Simulation summary

DFT (r2SCAN) run on Ba3Al2SnSi [Imm2] finished: single-crystal elastic constant C44 = 20.2 GPa, single-crystal elastic constant C55 = 14.5 GPa, single-crystal elastic constant C66 = 31.1 GPa
r2SCAN+rVV10 run on C8H12O2 [P-1, No. 2] finished: hole mass 32° off [11−1] = 5.4 m_0, hole mass 10° off [1−11] = 12 m_0
r2SCAN+U run on Ba1 Ca2 Cu1 F8 [P-1, No. 2] finished: E_hull = 89 meV/atom, volumetric mass density = 4.01 g/cc
r2SCAN + SOC run on CdAl4P4Se [R3m], holes finished: Seebeck coefficient at 300 K and a carrier concentration of 1e+18 cm⁻³ = 466 μV/K, Seebeck coefficient at 300 K and a carrier concentration of 1e+19 cm⁻³ = 270 μV/K, Seebeck coefficient at 300 K and a carrier concentration of 1e+20 cm⁻³ = 97 μV/K, Seebeck coefficient at 300 K and a carrier concentration of 1e+21 cm⁻³ = 43 μV/K
DFT (r2SCAN) run on C2 Hf3 Se2 Zr1 [P3m1, No. 156] finished: L* (CIELAB colour) = 73, CIELAB a* = 3, b* coordinate in CIELAB colour space = 11, C*ab = 11
PET-OMat-S+D3(BJ) (machine-learned potential) run on Hf1 K2 Li2 Te4 [C222, No. 21] finished: Voigt–Reuss–Hill shear modulus = 8.30 GPa, VRH Young's modulus = 21.30 GPa, Poisson's ratio (Voigt–Reuss–Hill average) = 0.283, polycrystalline P-wave velocity = 2.473 km s⁻¹, transverse sound velocity vt of the polycrystalline aggregate = 1.360 km s⁻¹, θD from elastic constants = 142.0 K
hybrid DFT (HSE06) run on C1 Ga1 V2 [P63/mmc, No. 194], -2.4% biaxial strain parallel to (10-10) finished: DOS near EF (about ±0.2 eV) = 0.417 states/eV per atom, total energy per atom referenced to zero strain = 18.74 meV/atom, average of the two in-plane principal stresses (tension taken as positive) = -11.23 GPa
DFT (r2SCAN) run on Co1 Ge1 La2 [P21/m, No. 11] finished: largest on-site spin moment (sphere-integrated) = 1.59 μ_B
vdW-DF-cx run on Co5 V1 [Cmmm, No. 65] (remark: doubtful: it includes the strain energy of another functional's geometry) finished: formation energy from the elements = -0.10 eV atom⁻¹
r2SCAN+rVV10 run on a-Ge20In8P12Se60 (remark: a learned potential made the glass) finished: gravimetric density = 4.318 g/cc, Young's modulus E = 21.844 GPa, average CN = 2.807, average nearest-neighbor bond length = 2.433 Å, ΔEf = -0.217 eV atom⁻¹
DFT (r2SCAN) run on Pt6 V1 Zr1 [P4/mmm, No. 123] finished: magnetization = 0.15 T, Fermi-level spin polarization = 40 %
DFT (r2SCAN) run on Fe1 Ru1 Si1 Ti1 [F-43m, No. 216] finished: number of electrons in occupied 3d states per Ti atom = 2.9, titanium 3d band centre (filled states only, valence band top at zero) = -2.84 eV, number of electrons in occupied 3d states per Fe atom = 7.1, iron 3d band centre (filled states only, valence band top at zero) = -1.83 eV, number of electrons in occupied 4d states per Ru atom = 7.5, ruthenium 4d band centre (filled states only, valence band top at zero) = -3.31 eV
hybrid DFT (HSE06) run on Cl6 Cs2 Hg1 Ni1 [I4/mmm, No. 139] finished: calculated Eg = 1.85 eV
hybrid DFT (HSE06) run on Al2 Ni1 Ru4 W1 [R-3m, No. 166] finished: DOS near EF (about ±0.2 eV) = 0.455 states/eV per atom
DFT-PBEsol run on Al8P5As3 [Amm2] finished: harmonic mean of the directional hole effective masses = 0.321 m_0, Voigt–Reuss–Hill shear modulus = 43.32 GPa, VRH Young's modulus = 110.3 GPa, Poisson's ratio (Voigt–Reuss–Hill average) = 0.274, empirically estimated Vickers hardness = 6.542 GPa
r2SCAN+rVV10 run on B1 Br7 Cd4 H4 [P3m1, No. 156] finished: volumetric mass density = 4.89 g/cc, crystal binding energy relative to isolated atoms = 2.64 eV atom⁻¹
DFT (r2SCAN) run on Mg6HfO8 [Fm-3m] finished: electron effective mass m* = 0.39 m_0
DFT (r2SCAN) run on Ga1 Si1 Sr1 [P-6m2, No. 187] finished: density of states at the Fermi level = 0.32 per eV per atom
r2SCAN shifted to the HSE06 gap run on C1 Ga1 N5 Sr4 [P21/c, No. 14] finished: calculated optical absorption onset relative to Eg = 0.58 eV, optical absorption edge at 10 μm⁻¹ (direct transitions only) = 3.57 eV, direct absorption coefficient at 589 nm = 0.00 per μm, theoretical maximum power conversion efficiency of a 0.5 μm thick solar cell from direct absorption = 5.2 %
DFT (r2SCAN) run on Ca2AgZn3Sn4 [C222], Ge substituting for Sn (site 2 of 3), 1 in 12 finished: DOS near EF (about ±0.4 eV) = 0.238 states/eV per atom
DFT (r2SCAN) run on Nb1 O4 Sn1 [Cm, No. 8] finished: conduction-band effective mass normal to the (001) plane = 1.2 m_0, electron effective mass along the b axis = 1.5 m_0, electron effective mass along the a axis = 38 m_0
r2SCAN+U run on Ac1 K2 O6 Pu1 [P21/c, No. 14] finished: E_hull = 15 meV/atom, volumetric mass density = 6.25 g/cc
DFT (r2SCAN) run on P3 Y4 [R-3m, No. 166] finished: phonon-limited resistivity at 300 K along the most conductive direction (r2SCAN, with any spin-orbit correction) = 21.89 μΩ-cm
DFT (r2SCAN) run on Mg2Cu2Ga [Immm] finished: L* (CIELAB colour) = 81, CIELAB a* = 13, b* coordinate in CIELAB colour space = 0.00, C*ab = 13